[r²SCAN] SrAg₅In₂ in Immm, #71: occupation n_4d per Ag atom = 9.8, Ag 4d-band center vs. EF (occupied states) = -4.91 eV, occupation n_5s per In atom = 1.5, In 5s-band center vs. EF (occupied states) = -5.50 eV, occupation n_5p per In atom = 2.6, In 5p-band center vs. EF (occupied states) = -2.35 eV
[r2SCAN+rVV10] K2TlCeSe4 in P2/m: occupation n_4f per Ce atom = 1.1, Ce 4f-band center vs. EF (occupied states) = -0.54 eV, occupation n_4p per Se atom = 4.7, Se 4p-band center vs. EF (occupied states) = -2.15 eV